Simulation summary

formula	space group	system	theory	remark	result
Am₄NiCu₃	Pm, monoclinic	-	DFT (r2SCAN)	-	bulk resistivity times mean free path along the axis where the product is largest 26.0 ×10⁻¹⁶ Ω m²; current spin polarisation P -43 %
Cr₃Si	Pm-3n, cubic	-	r2SCAN+rVV10	-	electronic density of states near the Fermi level (within about 0.2 eV) 0.647 states/eV per atom
rutile IrO₂(110)/tetragonal K₂PdCl₄(001) interface	-	-	r2SCAN+rVV10 with HSE06 band edges	this method failed a lab check: a barrier's change between two metals on one substrate	Schottky barrier to the conduction band 2.17 eV; Schottky barrier to the valence band 0.88 eV
KLaSeTe	R3m	-	DFT (r2SCAN)	-	V/N 35.7 A^3/atom
InMoSe₂	P6₃/mmc, hexagonal	-	DFT-PBEsol	-	theoretical density 6.97 g/cc; ΔE vs. competing phases 70 meV/atom; electronic density of states at the Fermi level N(EF) 0.42 per eV per atom
Mg₂SnGeN₄	Pmn2₁, orthorhombic	interstitial Ni atom (Niᵢ)	r2SCAN, against HSE06's band edges	-	donor level below the CBM 0.61 eV; ionization energy of the deepest defect level, measured from the nearer band edge 1.35 eV
InGa₂AlAs₄	P-42m, tetragonal	-	hybrid DFT (HSE06)	-	V/N 24.2 A^3/atom
Na6Sr4TaSbO12	F222	interstitial H	the study of a defect in DD-RSH-CAM (on r2SCAN's structures)	-	DD-RSH-CAM donor level of Hi below the conduction band minimum 1.32 eV; defect acceptor level above the VBM (DD-RSH-CAM) 5.23 eV; deepest defect level from the nearest band edge (DD-RSH-CAM) 1.32 eV
RbTbSe2	R-3m	-	r2SCAN+rVV10	-	nearest-neighbour bond length d(Tb–Se) 2.89 angstrom; nearest-neighbour bond length d(Rb–Se) 3.40 angstrom
ScPuBr₄	P-1, triclinic	-	r2SCAN+rVV10	-	hole eff. mass (2° from c) 2.2 mₑ; effective mass of holes at 4° to the a-axis 26 mₑ
Ba₂Ag₃In₆	P31m, trigonal	neutral In monovacancy (VIn) (4-fold site), cell size N_atoms = 33	DFT (r2SCAN)	-	average nearest-neighbor outward relaxation at the defect site -0.171 angstrom; largest displacement of a host atom 0.353 angstrom
YBiCr2O6	R3	-	r2SCAN+U	-	conduction-band effective mass parallel to the ab plane 1.1 mₑ; c-axis electron effective mass 0.33 mₑ